{"formula": "Ba2Cu2STeSe", "sg": "Cm", "xc": "PBEsol", "E_f [eV per atom]": -1.2}
{"formula": "YAuSSe", "sg": "Cmm2", "xc": "BEEF-vdW", "lowest Γ-point phonon frequency excluding acoustic modes (imaginary reported as negative) [1/cm]": -28.58}
{"formula": "C10H14O3S2", "sg": "P2_1", "xc": "HSE06", "calculated min. direct gap [eV]": 3.81, "calculated band gap in the presence of spin-orbit coupling [eV]": 3.63}
{"formula": "MgB2C2", "sg": "Pnnm", "xc": "r2SCAN", "V/N [Å³ per atom]": 9}
{"formula": "W6Cu7", "sg": "R-3m", "xc": "HSE06", "density of states within about 0.4 eV of the Fermi energy [states/eV per atom]": 0.484}
{"formula": "Gd3YO6", "sg": "R-3", "xc": "r2SCAN", "cutoff MFP giving half of the total lattice thermal conductivity at room temperature by the BTE with the r2SCAN meta-GGA [nm]": 111.3, "four-phonon scattering fraction for heat-carrying modes at room temperature from the Boltzmann transport equation with r2SCAN [%]": 3.0}
{"formula": "Cd5B3O9Cl", "sg": "Cm", "case": "neutral Cd monovacancy (V_{Cd}) (next to 2 Cl and 4 O), relative to the pure elements, supercell of 36 atoms", "xc": "WC", "remark": "doubtful: it includes the strain energy of another functional's geometry", "defect formation enthalpy ΔHf [eV]": 4.6}
{"formula": "Tl2GaPaCl8", "sg": "P2/m", "xc": "HSE06", "calculated energy band gap [eV]": 1.9}
{"formula": "triclinic NiV2O6", "case": "neutral Ni monovacancy (v_{Ni}), 2i, frac. coords. 0.01 0.01 0.67, μ_Ni at the Ni-rich limit", "xc": "r²SCAN+U", "total magnetic moment change ΔM [μ_B]": -2}
{"formula": "UPS", "sg": "P4/nmm", "case": "N dopant on a S site (N_{S}), 1 of 8 replaced", "xc": "LDA", "density of states within about 0.4 eV of the Fermi energy [states/eV per atom]": 1.657, "spin polarisation in the vicinity of the Fermi level [%]": 44.86, "net magnetic moment of the simulation cell (spin only) [μ_B]": 13.15, "highest spin magnetic moment among all atomic sites [μ_B]": 1.429}
{"formula": "Li6RuH8", "sg": "Fm-3m", "xc": "r2SCAN", "calculated min. direct gap [eV]": 1.61}
{"formula": "PdPt", "sg": "I4_1/amd", "xc": "r2SCAN", "interband ε2 at 3 eV": 12, "interband ε2 at 5 eV": 4.4}
{"formula": "Ba2AuSe", "sg": "Cmcm", "xc": "r²SCAN+rVV10", "ε′(633 nm)": 4.2, "imaginary relative permittivity (2nk) at 633 nm": 2.0}
{"formula": "In7Sn5Bi", "sg": "Cm", "xc": "r2SCAN", "V/N [Å³ per atom]": 28}
{"formula": "K2TlInI4", "sg": "P2/m", "xc": "r²SCAN+rVV10", "DOS-weighted average of E − E_VBM over occupied In 5s states [eV]": -2.51, "number of 5p electrons per indium atom in filled states": 0.9, "number of 5p electrons per iodine atom in filled states": 5.5, "DOS-weighted average of E − E_VBM over occupied I 5p states [eV]": -1.71}
{"formula": "CoAlO3", "sg": "R-3", "case": "for T = 300 K", "xc": "r²SCAN+U", "cubic force at classical thermal amplitudes (% of harmonic)": 11, "percent 4-phonon contribution to τ⁻¹ of heat-carrying phonons": 2, "percentage contribution of tunneling to thermal conductivity": 1}
{"formula": "Mn4Co3Rh", "sg": "I4/mmm", "xc": "r2SCAN", "intensity reflection coefficient at 450 nm [%]": 56, "intensity reflection coefficient at 550 nm [%]": 49, "intensity reflection coefficient at 633 nm [%]": 45, "intensity reflection coefficient at 650 nm [%]": 44}
{"formula": "L12 TmIn3(111) on cubic LaMg2(111)", "xc": "r²SCAN+rVV10", "separation work [J m⁻²]": 1.84, "minimum atom–atom distance between film and substrate [Å]": 3.03, "contact potential across the interface [eV]": 1.06}
{"formula": "ZnBe4Te5", "sg": "R3m", "xc": "r2SCAN", "E_f [eV per atom]": -0.5}
{"formula": "GdLu3O6", "sg": "Ia-3", "xc": "r2SCAN", "remark": "the magnetic order is undecided", "net magnetization [μ_B/atom]": 0.7}
{"formula": "delafossite AgRhO2", "sg": "R-3m", "case": "C dopant on an O site (C_{O})", "xc": "r²SCAN with HSE06 band edges", "remark": "further charges may be stable", "number of unpaired electrons in the 0 charge state": 0.00, "number of unpaired electrons in the -1 charge state": 1}
{"formula": "BaTi4O9", "sg": "Pmmn", "case": "interstitial H", "xc": "HSE06", "spectral width of the emission at room temperature (h⁺ capture, initial q = 0) [eV]": 0.72}
{"formula": "Sc5CoAl4", "sg": "P4/mmm", "xc": "r2SCAN", "number of 3d electrons per scandium atom in filled states": 2.0, "centroid of the occupied Sc 3d PDOS (EF = 0) [eV]": -1.81, "number of 3d electrons per cobalt atom in filled states": 7.8, "centroid of the occupied Co 3d PDOS (EF = 0) [eV]": -2.14, "number of 3p electrons per aluminum atom in filled states": 2.4, "centroid of the occupied Al 3p PDOS (EF = 0) [eV]": -2.58}
{"formula": "Mo2S3Te", "case": "sheet", "xc": "GW (G0W0 from r²SCAN)", "calculated smallest valence-to-conduction band gap at the same k-point [eV]": 2.267}